Calculated properties

normal spinel magnesium gallate (100) / band alignment in G0W0 (on r²SCAN's bands) / IP (G0W0, most stable surface): 8.33 eV / surface electron affinity from one-shot GW: 2.29 eV
hexagonal Tl3CO3F (10-11) [No. 176] / band alignment in G0W0 (on r²SCAN's bands) / IP (G0W0, most stable surface): 6.79 eV / depth of the G0W0 conduction band minimum below the vacuum level at the most stable surface: 2.40 eV